DFT results

crystal  symmetry  method  result
CrPCl  P3m1  LDA  cell volume V (Z = 1) 51.64 Å³
V2ZnB3  #63  PBEsol  cell volume V (24 atoms) 218.9 Å³
CdZnSe2  #160  PBE  unit-cell volume (hexagonal axes) 319.5 Å³; number of formula units Z 3
U2N2Se  I4/mmm  r2SCAN  unit-cell volume (Z = 2) 180.6 Å³; volume per atom 18.06 Å³
TaIr2Cu  #71  MACE-MPA-0 (machine-learned potential)  cell volume V (Z = 2) 116.9 Å³; volume per atom 14.61 Å³
Ge4Si9C  #8  HSE06  conventional cell volume (28 atoms) 533.6 Å³
LaAl3  Pm-3m  HSE06  unit cell volume 87.07 Å³; number of atoms in the cell 4
Hf6CoBi2  #189  r2SCAN  cell volume 191.1 Å³; number of atoms in the cell 9
ZrSSe  P3m1  LDA  cell volume V 136.9 Å³; number of atoms in the cell 6
chalcopyrite AgGaS2  I-42d  HSE06  unit cell volume (Z = 4) 348.3 Å³; volume per atom 21.77 Å³
BaPbTi2O6  #123  PBE  unit cell volume (Z = 1) 127.8 Å³
ZnRuAs  #129  HSEsol  cell volume 92.30 Å³; number of formula units Z 2
Tb2ThNi2  C2/m  r2SCAN  conventional cell volume (20 atoms) 454.8 Å³
CoAuAgGa  P4mm  PBEsol  unit cell volume 58.12 Å³; number of atoms in the cell 4
YPd5Al2  #139  r2SCAN  unit cell volume (16 atoms) 251.4 Å³; volume per atom 15.71 Å³
Ca4CrV3O12  #2  r2SCAN  conventional cell volume (Z = 1) 212.2 Å³
NaSr2Au4  #2  r2SCAN  conventional cell volume 352.8 Å³; number of atoms in the cell 14
In3Ga4PAs6  #8  GFN1-xTB (tight binding)  volume of the unit cell 682.7 Å³; number of formula units Z 2
ordered Hf0.5Ti0.5O2  #115  revTPSS  volume of the unit cell (6 atoms) 62.45 Å³
sodium ferrite  #92  r2SCAN+U  volume of the conventional unit cell 222.4 Å³; number of formula units Z 4
LuAu4In  Cmmm  HSE06  conventional cell volume 231.5 Å³; number of formula units Z 2
TlSbPo2  #194  r2SCAN+rVV10  cell volume V (Z = 2) 283.8 Å³; volume per atom 35.48 Å³
CrNb3C2N2  #156  PBEsol  cell volume V 81.93 Å³; number of atoms in the cell 8
Gd3AlS6  #36  r2SCAN  volume of the unit cell 937.6 Å³; number of atoms in the cell 40; volume per atom 23.44 Å³
Cd2HgSTe2  I-4m2  r2SCAN  conventional cell volume (Z = 2) 381.6 Å³; volume per atom 31.80 Å³
ordered Ba1.5Sr1.5Zn  #71  PBEsol  unit cell volume (16 atoms) 670.4 Å³
HgTeO2F2  Cmcm  r2SCAN  volume of the unit cell (Z = 4) 393.8 Å³
C7H18N2  #36  r2SCAN+rVV10  volume of the unit cell (Z = 4) 773.3 Å³
NbSnS4  #12  vdW-DF  unit-cell volume 291.8 Å³; number of atoms in the cell 12
BaCu(CO3)F2  #57  r2SCAN+U+rVV10  unit-cell volume 390.7 Å³; number of formula units Z 4
KNaAgBr3  #11  r2SCAN+rVV10  cell volume 349.2 Å³; number of formula units Z 2; volume per atom 29.10 Å³
TiAuIn2  #123  PET-OMat-S (machine-learned potential)  cell volume V (4 atoms) 78.63 Å³; volume per atom 19.66 Å³